[DFT (PBEsol)] CaYSe2 [Fd-3m]: energy of formation = -1.94 eV per atom
[DFT (r2SCAN)] ScTiSb [P4/nmm]: electrons per atom (filled shells, Sc 3d) = 2.0, band centre from the Fermi level (filled shells, Sc 3d) = -1.76 eV, electrons per atom (filled shells, Ti 3d) = 3.0, band centre from the Fermi level (filled shells, Ti 3d) = -1.46 eV, electrons per atom (filled shells, Sb 5s) = 1.5, band centre from the Fermi level (filled shells, Sb 5s) = -10.33 eV
[DD-RSH-CAM] AgAsTeO6 [P-31c], As monovacancy (remark: further charges may be stable): transition level above valence band (0/-1) = 2.05 eV, transition level below conduction band (0/-1) = 1.77 eV, transition level above valence band (-1/-2) = 2.58 eV, transition level below conduction band (-1/-2) = 1.24 eV, transition level above valence band (-2/-3) = 3.56 eV, transition level below conduction band (-2/-3) = 0.25 eV
[r2SCAN+U] MnScThO5 [Pnma] (remark: the magnetic order is undecided): net moment = 0.00 μB per atom
[GW (G0W0@r2SCAN)] SnGe7Te8 [R3m]: computed band gap = 0.58 eV
[G0W0@r2SCAN] TlHf3S6 [P-3m1]: lifetime of electrons at 2 eV by G0W0 = 2.4 fs, inelastic mean free path of electrons at 2 eV by G0W0 = 1.1 nm, inelastic mean free path of electrons at 5 eV by G0W0 = 0.9 nm, lifetime of holes at 2 eV by G0W0 = 11.1 fs, inelastic mean free path of holes at 2 eV by G0W0 = 3.5 nm
[DFT (r2SCAN)] CsBe4As3 [P4/mmm], +3% uniaxial strain along [001]: mean electron mass = 0.37 electron masses
[DFT (r2SCAN)] WMoRu3Ag3 [Amm2], at the lattice parameters of WMoRu3Ir3: mean distance to the nearest neighbour = 2.605 Å, mean distance from the Ag site to its 12 nearest neighbours = 2.729 Å
[hybrid DFT (HSE06)] Y6RuI10 [P-1], neutral Y vacancy (site 2 of 3), 34-atom cell: largest shift of a host atom = 0.277 Å
[DFT (r2SCAN)] Y4GeCSb [Cmcm]: reflectance (450 nm) = 38 %, reflectance (550 nm) = 41 %, reflectance (633 nm) = 39 %, reflectance (650 nm) = 38 %
[DFT (r2SCAN)] Mn2MoAl [Fm-3m]: interband ε2 (3 eV) = 21, interband ε2 (5 eV) = 9.3
[HSE06 (on a learned potential's structures, which DFT didn't relax again where its forces were small, with any size correction from that potential's own relaxations, and in HSE06's lattice)] Nd2Ta2O7Cl2 [C2/m] (remark: here with no correction for the supercell's size): migration barrier for O by vacancies in all three directions, by HSE06 = 2.59 eV